{"formula": "monoclinic CuLiO2", "sg": "C2/m", "xc": "r²SCAN", "average Bader volume of Li [Å^3]": 3.0, "average Bader volume of Cu [Å^3]": 9.0, "average Bader volume of O [Å^3]": 12.6}
{"formula": "trigonal MnScCsBr6", "sg": "P312", "case": "chlorine atom occupying a bromine lattice site, doped with 16.7% chlorine", "xc": "PBEsol", "total spin magnetic moment of the cell [Bohr magnetons]": 5, "largest local magnetic moment (spin contribution) [Bohr magnetons]": 4.408}
{"formula": "cubic AuPdMnMg", "sg": "F-43m", "xc": "r²SCAN", "remark": "metallic, and in good metals electrons carry most of the heat", "ratio of bulk to shear moduli (K/G)": 3.18, "longitudinal acoustic velocity [km s⁻¹]": 4.06, "transverse wave speed cT [km s⁻¹]": 1.91, "average speed of sound [km s⁻¹]": 2.15, "T_Debye [K]": 253, "minimum phonon thermal conductivity [W/m·K]": 0.69}
{"formula": "NaNdO2", "sg": "I41/amd", "case": "(001) surface, ending in O over NaNd", "xc": "r²SCAN", "remark": "4f levels left out", "ESS − EV (filled surface states) [eV]": 0.59, "energy of the lowest unoccupied surface state below the CBM [eV]": 0.61, "mean in-plane tensile surface stress [N/m]": 1.2}
{"formula": "tetragonal CuPtRhTa", "sg": "I-4m2", "xc": "r²SCAN", "density of states at the Fermi level [per eV per atom]": 0.37}
{"formula": "tetragonal AgPt2Y", "sg": "I4/mmm", "xc": "BEEF-vdW", "E_f [eV/atom]": -0.8}
{"formula": "tetragonal GaNi5P", "sg": "P4/mmm", "xc": "r²SCAN", "unscreened Drude plasma energy [eV]": 2.84, "minimum unscreened ħω_p over polarizations [eV]": 2.66, "lowest plasmon energy ħω_pl [eV]": 18.96, "−ε′/ε″ (633 nm)": 0.39, "solar absorptance at zero transmittance [%]": 35, "visible light transmittance of a 10 nm film [%]": 23}
{"formula": "TiSb2 on SiGe(001)", "xc": "r2SCAN with HSE06 band edges", "remark": "this method failed its lab check", "barrier height ΦBn [eV]": 0.63, "barrier height ΦBp [eV]": 0.41}